Simulation summary

formula; space group; functional; remark; atomic volume [Å³ per atom]
LiAgPbN2; P-4m2; SevenNet-l3i5 (machine-learned potential); -; 15.8
O9 Sr3 Tc1 Ti2; C2/c, #15; r2SCAN+U; -; 12.1
S1 Se1 V1; P63mc, #186; LDA; doubtful; 17.0
Br9 Na1 Rb3 V2; C2/m, #12; r2SCAN+U+rVV10; -; 30.1